Calculated properties

DFT (PBE) predicts that Lu2In3Ga3 in Pmm2 has a cell volume V (8 atoms) of 173.1 Å³ and a volume per atom of 21.63 Å³. PBE+U gives CoMnBO4 in P21/c a cell volume V (Z = 4) of 283.4 Å³. DFT (PBE) predicts that Sr2IrVO6 in I4/m has a cell volume V (20 atoms) of 241.2 Å³. r²SCAN+SOC gives Ba2HfPbO6 in P4/mmm a cell volume V of 151.1 Å³ and a number of formula units Z of 1.